Computed values

Q: What does r2SCAN+U give for ScV(PO4)2 in C2/m?
A: The B/G ratio is 1.65, the longitudinal speed of sound is 7.53 km s⁻¹, the v$_{t}$ is 4.36 km s⁻¹, the mean acoustic wave velocity is 4.84 km s⁻¹, the θ$_{Debye}$ is 643 K and the minimum lattice thermal conductivity κ$_{min}$ is 1.8 W m-1 K-1.

Q: What does r2SCAN meta-GGA give for MgZn2CdTe2Se2 in Pm?
A: The E$_{form}$ is -0.80 eV atom⁻¹.

Q: What does HSE06 hybrid DFT give for Br migration by the vacancy mechanism in CsBr (CsCl-type, charge +1) (remark: not checked against measurements)?
A: The E$_{m}$ (shortest jump, 4.33 Å) is 0.29 eV.

Q: What does r2SCAN+rVV10 give for C18H17BrN2O2 in P21?
A: The E$_{form}$ is -0.13 eV atom⁻¹.

Q: What does r2SCAN meta-GGA give for YbYAl6(BO3)8 in R32?
A: The density of states effective mass for electrons is 17 m_0, the conduction-band effective DOS at 300 K is 1.8e+21 per cm³, the effective mass of holes is 44 m_0, the density of states effective mass of holes is 23 m_0, the valence band effective density of states N$_{v}$ at 300 K is 2.8e+21 per cm³ and the spacing between the uppermost valence band and the next one of like spin is 0.00 eV.

Q: What does r2SCAN+rVV10 give for a SrPd$_{5}$(11$\bar{2}$1)/Si$_{2}$N$_{2}$O(110) stack?
A: The shortest film–substrate distance is 2.13 angstrom and the interface dipole Δ is -1.18 eV.

Q: What does optPBE-vdW give for Ni$_{3}$Pt$_{5}$Si$_{4}$ in I$\bar{4}$2m (I$\bar{4}$2m-ordered, unlike-pair fraction 58%)?
A: The electronic density of states near the Fermi level (within about 0.4 eV) is 0.459 states/eV per atom and the E − E(I$\bar{4}$2m order, 75% unlike pairs) is 25.15 meV/atom.

Q: What does r2SCAN meta-GGA give for NaAuIn$_{2}$ in Cmcm?
A: The principal EFG component V$_{zz}$ at the Na site is 0.85 ×10²¹ V/m², the η$_{Q}$(Na) is 0.72, the absolute value of the nuclear quadrupole coupling constant of sodium is 2.14 MHz, the highest-frequency Na NQR line is 1.16 MHz, the principal EFG component V$_{zz}$ at the In site is -4.82 ×10²¹ V/m² and the η$_{Q}$(In) is 0.56.

Task: estimate the r2SCAN with HSE06 band edges result for the In$_{2}$AsP(110)/Pb interface (remark: this method failed a lab check: a barrier's change between two contacts on one III–V crystal; this method failed a lab check: a barrier's change between two nitrides or other such compounds on Si or Ge).
Answer: hole barrier height 0.62 eV

Task: estimate the r2SCAN+SOC result for Sc$_{3}$Pt$_{2}$In in P4/mmm.
Answer: electronic density of states near the Fermi level (within about 0.2 eV) 0.580 states/eV per atom

Task: estimate the r2SCAN meta-GGA result for Ba$_{3}$CaPdO$_{6}$ in R$\bar{3}$c (evaluated at temperature T = 600 K).
Answer: phononic part of the thermal conductivity 2.7 W m-1 K-1, κ$_{lat}$ without phonon-isotope scattering 2.7 W m-1 K-1, κ$_{lat}$ (grain size 100 nm) 2.2 W m-1 K-1, lattice thermal diffusivity 1.1 mm²/s, isochoric heat capacity per unit volume 2.46 MJ/(m³ K) and anharmonic linewidth/frequency (heat-capacity-weighted, %) 3.5

Q: What does r2SCAN+rVV10 give for a neutral C vacancy in Y$_{6}$CN$_{2}$ in C2/m (in the carbon-rich limit)?
A: The unrelaxed formation energy E$_{f}$ is 1.85 eV and the net moment change is 1.2 Bohr magnetons.

Q: What does r2SCAN meta-GGA give for Rh2As in Fm-3m?
A: The electron–phonon coupling constant λ is 0.16, the percentage of the electron-phonon coupling constant λ from the three lowest branches is 58 %, the superconducting T$_{c}$ is 0.00 K, the anisotropic superconducting transition temperature is 0.00 K, the γ (with electron-phonon mass enhancement) is 2.8 mJ/(K² mol of formula units) and the spin-summed density of states at the Fermi energy is 0.34 per eV per atom.

Q: What does r2SCAN meta-GGA give for LaFeP$_{2}$ in P4/nmm?
A: The mean atomic volume is 18.8 Å³ per atom.

Task: estimate the r2SCAN meta-GGA result for MnRh$_{2}$S$_{4}$ in Fd$\bar{3}$m.
Answer: B$_{0}$ 104 GPa

Q: What does r2SCAN+rVV10 shifted to the HSE06 gap give for AsClF₂ in Ama2?
A: The direct optical absorption onset E$_{onset}$ at 1 μm⁻¹ is 5.82 eV, the calculated energy difference ΔE (absorption onset minus band gap) is 0.23 eV, the direct optical absorption onset E$_{onset}$ at 10 μm⁻¹ is 6.00 eV, the optical absorption coefficient for vertical transitions at a wavelength of 589 nm is 0.00 per μm and the ideal solar cell efficiency η (thickness L = 0.5 μm, direct absorption) is 0.0 %.